{"formula": "ZrMoGe (001)", "sg": "Pnma, no. 62", "case": "top layer Zr, then Ge", "xc": "DFT-r2SCAN", "out-of-plane displacement of outer zirconium atoms (positive away from the slab centre) [Å]": -0.16}
{"formula": "Ba3Ru2IrO9", "sg": "R-3m", "case": "(01-12) surface, ending in half a plane of O over BaO", "xc": "DFT-r2SCAN", "out-of-plane displacement of outer oxygen atoms (positive away from the slab centre) [Å]": -0.22}
{"formula": "orthorhombic LaGaO3", "sg": "Pnma", "case": "(100) surface, ending in O over LaGaO", "xc": "DFT-r2SCAN", "out-of-plane displacement of outer oxygen atoms (positive away from the slab centre) [Å]": -0.26}
{"formula": "CoAuS2 (11-20)", "sg": "R-3m, no. 166", "case": "top layer CoAuS2, then CoAuS2", "xc": "DFT-r2SCAN", "out-of-plane displacement of outer sulfur atoms (positive away from the slab centre) [Å]": 0.01, "out-of-plane displacement of outer cobalt atoms (positive away from the slab centre) [Å]": -0.24, "out-of-plane displacement of outer gold atoms (positive away from the slab centre) [Å]": -0.35}
{"formula": "AgCu2TaS4 (001)", "sg": "P-42m, no. 111", "case": "top layer a half-occupied layer of Ag, then 2 S", "xc": "DFT-r2SCAN", "out-of-plane displacement of outer silver atoms (positive away from the slab centre) [Å]": -0.20}
{"formula": "Pt2B (110)", "sg": "Pnnm, no. 58", "case": "top layer Pt, then Pt and 2 B", "xc": "DFT-r2SCAN", "out-of-plane displacement of outer platinum atoms (positive away from the slab centre) [Å]": -0.19}
{"formula": "FeSbTe (100)", "sg": "P21/c, no. 14", "case": "top layer Te, then Fe", "xc": "DFT-r2SCAN", "out-of-plane displacement of outer tellurium atoms (positive away from the slab centre) [Å]": 0.12}
{"formula": "Cd(H2PO3)2·H2O", "sg": "P-1", "case": "(20-1) surface, ending in O (out of HO) over H (out of HO) and CdH2PO3", "xc": "r2SCAN+rVV10", "out-of-plane displacement of outer oxygen atoms (positive away from the slab centre) [Å]": -0.48}